| crystal | symmetry | method | film's extinction coefficient k at 193 nm | film's refractive index n at 193 nm |
|---|---|---|---|---|
| BaSrDySbO6 | F-43m | r2SCAN with the gap of HSE06, with independent particles | 0.09 | 2.48 |
| lutetium nickelate | Pnma | r2SCAN with the gap of HSE06, with independent particles | 0.61 | 1.92 |
| SrNi4O8 | R-3m | r2SCAN+U with the gap of HSE06, with independent particles | 1.13 | 1.29 |